Crystal, Symmetry, Functional, Result
C16H12FIO2S, "P-1, No. 2", r2SCAN+rVV10, conventional cell volume 726.7 Å³; number of atoms in the cell 66; volume per atom 11.01 Å³
Rb4PbCl6, R-3c, GGA-PBE, "conventional cell volume (hexagonal axes, 66 atoms) 2351 Å³"
Rh3PtGa intermetallic, "C2/c, No. 15", r²SCAN, conventional cell volume 281.6 Å³; number of atoms in the cell 20
Hf2Mo3N4 (hafnium molybdenum nitride), "P-3m1, No. 164", PET-OMat-S (machine-learned potential), conventional cell volume (9 atoms) 105.0 Å³; volume per atom 11.67 Å³